First-principles data

* spinel zinc iron oxide: r2SCAN+U (remark: in its own antiferromagnetic order) magnetic moment 0.00 μB/formula unit
* MgZn3O4 [Cm, #8]: HSE06 magnetic moment 0.00 μB/formula unit
* Li2S (dilithium sulfide) [P4/nmm, #129]: r²SCAN magnetic moment 0.00 μB/formula unit
* CaAl2S4 (calcium thioaluminate) [I-4, #82]: r2SCAN+rVV10 magnetic moment 0.00 μB/formula unit
* Ba2(SeO3)(SeO4) [Pmc2_1, #26]: r2SCANh magnetic moment 0.00 μB/formula unit
* Zn2FeO3 [P2_1, #4]: r2SCAN+U magnetic moment 0.00 μB/formula unit
* Fe8Co2InSn [I4/mmm, #139]: HSEsol (remark: another spin order may be lower) magnetic moment 27.23 μB/formula unit
* Na3WSb3Te2O18 [P321, #150]: r2SCAN+rVV10 magnetic moment 0.00 μB/formula unit
* CaAgF4 [I4/mcm]: HSE06 magnetic moment 0.00 μB/formula unit
* Tm3YO6 [Ibca]: HSE06 (remark: 4f moments left out) magnetic moment 0.00 μB/formula unit
* Al2SbTe [P4/mmm, #123]: r²SCAN magnetic moment 0.00 μB/formula unit
* Rh7Co [Fm-3m]: PBEsol+SOC (remark: not the ground state) magnetic moment 3.02 μB/formula unit
* V5Co [Cmmm]: r²SCAN magnetic moment 0.2 μB/formula unit
* BaBi2Ta2O9 (barium bismuth tantalate) [Fmm2, #42]: HSE06 magnetic moment 0.00 μB/formula unit
* spinel CdGa2O4 [Fd-3m]: r²SCAN magnetic moment 0.00 μB/formula unit
* Co2Pt6BeSi3 [F-43m, #216]: r²SCAN magnetic moment 0.00 μB/formula unit
* MoFe2Si [I4/mmm, #139]: optPBE-vdW (remark: another spin order may be lower) magnetic moment 1.77 μB/formula unit
* CuSiO3 (copper(II) metasilicate) [Pmma, #51]: r2SCAN+SOC (remark: not the ground state) magnetic moment 1.00 μB/formula unit
* Co2Pt2NiAl5 [Amm2, #38]: SCAN+rVV10 (remark: another spin order may be lower) magnetic moment 1.90 μB/formula unit
* Zr3Co6AlIn2 [Immm, #71]: PBEsol (remark: another spin order may be lower) magnetic moment 3.01 μB/formula unit
* Cs2NiBr5 [I4mm]: LDA magnetic moment 1.00 μB/formula unit
* MnSbO2F2 [C2/c, #15]: PBE+U (remark: another spin order may be lower) magnetic moment 4.00 μB/formula unit
* Fe2Si (diiron silicide) [Cmcm, #63]: r²SCAN magnetic moment 4.56 μB/formula unit
* CeRu4P12 [Im-3, #204]: revPBE+D3 magnetic moment 0.00 μB/formula unit